Compound, Symmetry, System, Method, Result
uzonite (tetraarsenic pentasulfide), -, at 1 GPa, r2SCAN+D3(BJ), lowest optical phonon at the zone centre (negative if imaginary) 36.37 cm⁻¹
Pb3HgS3Se, "Pmmm, #47", -, PBEsol, lowest optical phonon at the zone centre (negative if imaginary) 12.55 cm⁻¹
TiLi2Se3, "Imm2, #44", -, PBEsol, lowest optical phonon at the zone centre (negative if imaginary) 51.59 cm⁻¹; mean electronic relative permittivity 5.699; long-wavelength refractive index (mean over directions) 2.387
CoMn2Si, "F-43m, #216", on the lattice of Mn2RuSi, HSE06, lowest optical phonon at the zone centre (negative if imaginary) 132.4 cm⁻¹
cinnabar-type cadmium telluride, -, +1.2% biaxial strain in the (10-10) plane, Stillinger-Weber (force field), lowest optical phonon at the zone centre (negative if imaginary) 16.86 cm⁻¹
Cu3CsS2, "C2/m, #12", -, HSE06, lowest optical phonon at the zone centre (negative if imaginary) 24.96 cm⁻¹
ZrCuIn, P63mc, -, WC, lowest optical phonon at the zone centre (negative if imaginary) 106.6 cm⁻¹
KInW2O8, P-3m1, on the lattice of RbInW2O8, r2SCAN, lowest optical phonon at the zone centre (negative if imaginary) 33.72 cm⁻¹; mean electronic relative permittivity 2.716; long-wavelength refractive index (mean over directions) 1.648; birefringence (extraordinary less ordinary index) -0.034